First-principles data

K2Cs2TeO5 in P42/mnm, tetragonal, Br at an interstitial site
functional: DFT-r2SCAN
volume that one added Br atom takes up: 39.6 Å³
change of the cell's net moment with one Br atom added: 0.97 μB